LiAgBr$_{2}$ (space group P3m1, trigonal) by HSE06 → theoretical smallest direct gap 3.44 eV, theoretical electronic band gap E$_{g}$ with SOC included 3.37 eV
tetragonal Br$_{2}$LaO$_{2}$Pr (space group P4mm) by HSE06 (remark: 4f levels left out) → theoretical smallest direct gap 5.32 eV